When NaGdSiS4 (P21) is calculated with r2SCAN, the sodium electric field gradient (V_zz) is 0.26 ×10²¹ V/m², the Na-site field-gradient asymmetry parameter is 0.18, the Na quadrupolar coupling constant C_Q (absolute value) is 0.666 MHz, the highest NQR transition frequency for Na is 0.335 MHz, the gadolinium electric field gradient (V_zz) is -7.84 ×10²¹ V/m² and the Gd-site field-gradient asymmetry parameter is 0.71. When a-La2Ti2O7 in contact with InGaAs2 is calculated with dielectric-dependent PBE0 (remark: a learned potential made the glass; this method failed its lab check), the computed insulator band gap is 5.086 eV. When MgNi4P2 (No. 136) is calculated with r2SCAN, the optical absorption per unit volume of a small spherical particle in water between 400 and 700 nm is 22 μm²/μm³ and the optical absorption per unit volume of a small spherical particle in water between 700 and 1350 nm is 4.7 μm²/μm³. We ran r2SCAN shifted to the HSE06 gap on copper germanium sulfide (Cu2GeS3) (No. 36) and found that its zero-frequency electronic refractive index is 2.96, its ε_inf is 8.73, its index of refraction n for 589 nm light is 3.53, its long-wavelength birefringence is 0.133, its optical birefringence at 589 nm is 0.217 and its threshold energy for direct absorption of 1 per micrometer is 1.52 eV. When Sr4NbVO8 (No. 65) is calculated with HSE06, the computed energy gap is 2.40 eV. When TaRhGe (No. 187) is calculated with r2SCAN, the tantalum electric field gradient (V_zz) is -22.5 ×10²¹ V/m², the Ta-site field-gradient asymmetry parameter is 0.00, the Ta quadrupolar coupling constant C_Q (absolute value) is 1723 MHz, the highest NQR transition frequency for Ta is 369 MHz, the rhodium electric field gradient (V_zz) is 2.60 ×10²¹ V/m² and the Rh-site field-gradient asymmetry parameter is 0.00. When clinoenstatite (magnesium metasilicate) (No. 14) is calculated with r2SCAN, the specific heat (300 K) is 0.810 J g⁻¹ K⁻¹. When La6UO12 (R-3) (at 300 K) is calculated with r2SCAN, the heat-carrier mean free path (median) is 46 nm, the median speed of heat-carrying phonons is 2.7 km s⁻¹ and the median relaxation time τ of the heat carriers is 16 ps.